crystal; symmetry; functional; result
AgCu₂Al₄; R3̄m, No. 166; EAM (force field); cell volume (hexagonal axes, 21 atoms) 325.8 Å³
CdSnMgO3; Pmm2; MACE-MPA-0 (machine-learned potential); "volume of the unit cell 212.5 Å³; number of formula units Z 2"
Rb₂Ag₂TiSe₄; C222, No. 21; MACE-MPA-0 (machine-learned potential); "volume of the unit cell (18 atoms) 551.2 Å³; volume per atom 30.62 Å³"
VMo₇; P4/mmm, No. 123; r2SCAN meta-GGA; cell volume V (Z = 1) 122.7 Å³